Computed values

HSE06 run on CCa₂Fe₂Si₂ (space group C2/m) finished: calculated E_gap = 0.00 eV